Within r2SCAN+rVV10 with HSE06 band edges, monoclinic indium tantalate (110) covered by orthorhombic dinickel germanide (001) (remark: this method failed a lab check: a barrier's change between two metals on one substrate) is found to have an electron barrier of 1.77 eV and a hole barrier of 3.59 eV.
Pm-3m Pd3Sn(111) on R-3 ZnPtF6(01-12) was studied in r2SCAN+rVV10 with HSE06 band edges (remark: this method failed a lab check: a barrier's change between two metals on one substrate), where its electron barrier equals 0.683 eV and its hole barrier equals 3.58 eV.